When Pb2S2Se2Ti (Fmm2, no. 42) is calculated with PET-OMat-S (machine-learned potential) (remark: without LO-TO splitting), the top optical phonon is 420 cm⁻¹.

When Li2MgSiTe4 (I-42m, no. 121) (under uniaxial strain of +2% in the [100] direction, other dimensions fixed) is calculated with r²SCAN (remark: without LO-TO splitting), the top optical phonon is 375 cm⁻¹.

We ran HSE06 on MnPbPd2 (Fm-3m, no. 225) (remark: without LO-TO splitting) and found that its top optical phonon is 158 cm⁻¹.

We ran r2SCAN+U on Ni2O7S (Pmn21, no. 31) (remark: without LO-TO splitting) and found that its top optical phonon is 1195 cm⁻¹.

We ran PBEsol on BaCuSnZn (R3m, no. 160) (at the lattice parameters of BaCuZnAl) (remark: without LO-TO splitting) and found that its top optical phonon is 235 cm⁻¹.

We ran PET-OMat-S (machine-learned potential) on BaInPdSn (R3m, no. 160) (remark: without LO-TO splitting) and found that its top optical phonon is 145 cm⁻¹.

We ran PBEsol on CdLi2STe (P3m1, no. 156) (remark: without LO-TO splitting) and found that its top optical phonon is 321 cm⁻¹.

We ran HSE06 on AgRhW2 (I4/mmm, no. 139) (remark: without LO-TO splitting) and found that its top optical phonon is 234 cm⁻¹.